First-principles data

- SrIrF6 (C2/m): r2SCAN Sr-site Vzz -3.35 ×10²¹ V/m², electric field gradient asymmetry η at the strontium nucleus 0.53, Sr quadrupolar coupling magnitude 24.7 MHz, highest NQR transition frequency for Sr 4.02 MHz
- Ba2MgRh4Sn3 (No. 115): r2SCAN Ba-site Vzz -2.56 ×10²¹ V/m², electric field gradient asymmetry η at the barium nucleus 0.22, Ba quadrupolar coupling magnitude 14.6 MHz, highest NQR transition frequency for Ba 7.37 MHz, Mg-site Vzz 0.75 ×10²¹ V/m², electric field gradient asymmetry η at the magnesium nucleus 0.00
- YZn3P3 (No. 194): r2SCAN Y-site Vzz 1.89 ×10²¹ V/m², electric field gradient asymmetry η at the yttrium nucleus 0.00
- Y2Rh2Ir3B4 (Fmmm): r2SCAN Y-site Vzz 7.52 ×10²¹ V/m², electric field gradient asymmetry η at the yttrium nucleus 0.61, Rh-site Vzz -3.68 ×10²¹ V/m², B-site Vzz 1.08 ×10²¹ V/m², electric field gradient asymmetry η at the boron nucleus 0.78
- PdAl7 (No. 63): r2SCAN Pd-site Vzz 1.35 ×10²¹ V/m², electric field gradient asymmetry η at the palladium nucleus 0.82, Pd quadrupolar coupling magnitude 21.6 MHz, highest NQR transition frequency for Pd 5.88 MHz
- VMo2 (C2/m): r2SCAN V-site Vzz 0.28 ×10²¹ V/m², electric field gradient asymmetry η at the vanadium nucleus 0.62, V quadrupolar coupling magnitude 0.351 MHz, highest NQR transition frequency for V 0.072 MHz
- SrGa2Al6 (No. 123): r2SCAN Sr-site Vzz 1.77 ×10²¹ V/m², electric field gradient asymmetry η at the strontium nucleus 0.00, Sr quadrupolar coupling magnitude 13.1 MHz, highest NQR transition frequency for Sr 2.18 MHz, Ga-site Vzz 0.60 ×10²¹ V/m², electric field gradient asymmetry η at the gallium nucleus 0.00
- CaRu2B6 (Immm): r2SCAN Ca-site Vzz -1.22 ×10²¹ V/m², electric field gradient asymmetry η at the calcium nucleus 0.22, Ca quadrupolar coupling magnitude 1.20 MHz, highest NQR transition frequency for Ca 0.256 MHz, Ru-site Vzz 6.52 ×10²¹ V/m², electric field gradient asymmetry η at the ruthenium nucleus 0.94
- TaSe4Cl6 (No. 2): r²SCAN+rVV10 Ta-site Vzz -12.7 ×10²¹ V/m², electric field gradient asymmetry η at the tantalum nucleus 0.27, Ta quadrupolar coupling magnitude 977 MHz, highest NQR transition frequency for Ta 208 MHz
- SrRh2Si (No. 194): r2SCAN Rh-site Vzz -7.43 ×10²¹ V/m², electric field gradient asymmetry η at the rhodium nucleus 0.87
- L12 WCo3: r2SCAN W-site Vzz 0.00 ×10²¹ V/m², Co-site Vzz 0.22 ×10²¹ V/m², electric field gradient asymmetry η at the cobalt nucleus 0.00, Co quadrupolar coupling magnitude 2.25 MHz, highest NQR transition frequency for Co 0.481 MHz
- TiPdCu (No. 62): r2SCAN Ti-site Vzz 1.34 ×10²¹ V/m², electric field gradient asymmetry η at the titanium nucleus 0.94, Ti quadrupolar coupling magnitude 8.02 MHz, highest NQR transition frequency for Ti 1.56 MHz, Pd-site Vzz -6.00 ×10²¹ V/m², electric field gradient asymmetry η at the palladium nucleus 0.33
- CaSn3Se4 (No. 65): r²SCAN+rVV10 Ca-site Vzz -0.08 ×10²¹ V/m², Ca quadrupolar coupling magnitude 0.081 MHz, highest NQR transition frequency for Ca 0.017 MHz
- PtCu4Au (Immm): r2SCAN Cu-site Vzz 2.21 ×10²¹ V/m², electric field gradient asymmetry η at the copper nucleus 0.14, Cu quadrupolar coupling magnitude 11.8 MHz, highest NQR transition frequency for Cu 5.91 MHz
- epsilon-tantalum mononitride (No. 189): r2SCAN N-site Vzz -1.39 ×10²¹ V/m², electric field gradient asymmetry η at the nitrogen nucleus 0.35, N quadrupolar coupling magnitude 0.688 MHz, highest NQR transition frequency for N 0.576 MHz
- KTlSe (No. 11): r²SCAN+rVV10 K-site Vzz -1.21 ×10²¹ V/m², electric field gradient asymmetry η at the potassium nucleus 0.42, K quadrupolar coupling magnitude 1.77 MHz, highest NQR transition frequency for K 0.911 MHz, Tl-site Vzz -11.5 ×10²¹ V/m², electric field gradient asymmetry η at the thallium nucleus 0.26
- Ti2Ni2CuAl5 (No. 127): r2SCAN Ti-site Vzz -5.29 ×10²¹ V/m², electric field gradient asymmetry η at the titanium nucleus 0.08, Ti quadrupolar coupling magnitude 31.6 MHz, highest NQR transition frequency for Ti 6.77 MHz, Ni-site Vzz 2.73 ×10²¹ V/m², electric field gradient asymmetry η at the nickel nucleus 0.62
- La4IrAsTe2 (No. 10): r²SCAN+rVV10 As-site Vzz -4.74 ×10²¹ V/m², electric field gradient asymmetry η at the arsenic nucleus 0.38, As quadrupolar coupling magnitude 35.6 MHz, highest NQR transition frequency for As 18.2 MHz
- K2CaZr3O8 (R3m): r2SCAN Ca-site Vzz 5.26 ×10²¹ V/m², electric field gradient asymmetry η at the calcium nucleus 0.00, Ca quadrupolar coupling magnitude 5.19 MHz, highest NQR transition frequency for Ca 1.11 MHz, Zr-site Vzz 13.3 ×10²¹ V/m², electric field gradient asymmetry η at the zirconium nucleus 0.20
- Zr3Ni4Si2 (No. 189): r2SCAN Zr-site Vzz -2.15 ×10²¹ V/m², electric field gradient asymmetry η at the zirconium nucleus 0.38, Zr quadrupolar coupling magnitude 9.17 MHz, highest NQR transition frequency for Zr 2.68 MHz, Si-site Vzz -1.60 ×10²¹ V/m², electric field gradient asymmetry η at the silicon nucleus 0.00
- Cs3La2BiTe6 (No. 12): r²SCAN+rVV10 La-site Vzz 2.81 ×10²¹ V/m², electric field gradient asymmetry η at the lanthanum nucleus 0.04, La quadrupolar coupling magnitude 14.0 MHz, highest NQR transition frequency for La 2.99 MHz, Bi-site Vzz -8.08 ×10²¹ V/m², electric field gradient asymmetry η at the bismuth nucleus 0.05
- Ca2PtAl3 (No. 166): r2SCAN Ca-site Vzz 0.16 ×10²¹ V/m², electric field gradient asymmetry η at the calcium nucleus 0.00, Ca quadrupolar coupling magnitude 0.160 MHz, highest NQR transition frequency for Ca 0.034 MHz, Al-site Vzz -0.90 ×10²¹ V/m², electric field gradient asymmetry η at the aluminum nucleus 0.61
- LaRhGeO (No. 129): r2SCAN Ge-site Vzz -2.21 ×10²¹ V/m², electric field gradient asymmetry η at the germanium nucleus 0.00, Ge quadrupolar coupling magnitude 10.5 MHz, highest NQR transition frequency for Ge 1.75 MHz, O-site Vzz 0.59 ×10²¹ V/m², electric field gradient asymmetry η at the oxygen nucleus 0.00
- HfCoP (Pnma): r2SCAN Hf-site Vzz -9.13 ×10²¹ V/m², electric field gradient asymmetry η at the hafnium nucleus 0.24, Hf quadrupolar coupling magnitude 744 MHz, highest NQR transition frequency for Hf 159 MHz, Co-site Vzz 1.94 ×10²¹ V/m², electric field gradient asymmetry η at the cobalt nucleus 0.28
- L12 triiron aluminide: r2SCAN Fe-site Vzz -5.13 ×10²¹ V/m², electric field gradient asymmetry η at the iron nucleus 0.00, Al-site Vzz 0.00 ×10²¹ V/m²
- Rb3AgU2Se6 (No. 12): r²SCAN+rVV10 Ag-site Vzz 2.44 ×10²¹ V/m², electric field gradient asymmetry η at the silver nucleus 0.45
- Nb3VS8 (No. 166): r²SCAN+rVV10 Nb-site Vzz -6.50 ×10²¹ V/m², electric field gradient asymmetry η at the niobium nucleus 0.09, Nb quadrupolar coupling magnitude 50.3 MHz, highest NQR transition frequency for Nb 8.38 MHz, V-site Vzz -2.33 ×10²¹ V/m², electric field gradient asymmetry η at the vanadium nucleus 0.52
- La5In2Sn2 (Cmce): r2SCAN In-site Vzz 11.0 ×10²¹ V/m², electric field gradient asymmetry η at the indium nucleus 0.20, In quadrupolar coupling magnitude 204 MHz, highest NQR transition frequency for In 34.0 MHz, Sn-site Vzz 15.3 ×10²¹ V/m², electric field gradient asymmetry η at the tin nucleus 0.17
- Cu2ZrTe2Se (No. 12): r2SCAN Zr-site Vzz -5.59 ×10²¹ V/m², electric field gradient asymmetry η at the zirconium nucleus 0.03, Zr quadrupolar coupling magnitude 23.8 MHz, highest NQR transition frequency for Zr 7.14 MHz, Se-site Vzz -16.6 ×10²¹ V/m², electric field gradient asymmetry η at the selenium nucleus 0.17
- MnCo2Ni8 (C2/m): r2SCAN Mn-site Vzz 0.25 ×10²¹ V/m², electric field gradient asymmetry η at the manganese nucleus 0.18, Mn quadrupolar coupling magnitude 2.01 MHz, highest NQR transition frequency for Mn 0.600 MHz, Co-site Vzz 1.89 ×10²¹ V/m², electric field gradient asymmetry η at the cobalt nucleus 0.76
- RuRhPt6 (No. 123): r2SCAN Ru-site Vzz -1.06 ×10²¹ V/m², electric field gradient asymmetry η at the ruthenium nucleus 0.89, Ru quadrupolar coupling magnitude 11.8 MHz, highest NQR transition frequency for Ru 3.19 MHz, Rh-site Vzz 0.54 ×10²¹ V/m²
- Ba2VS3F2 (Pnma): r2SCAN Ba-site Vzz 1.81 ×10²¹ V/m², electric field gradient asymmetry η at the barium nucleus 0.17, Ba quadrupolar coupling magnitude 10.3 MHz, highest NQR transition frequency for Ba 5.19 MHz, V-site Vzz 2.01 ×10²¹ V/m², electric field gradient asymmetry η at the vanadium nucleus 0.51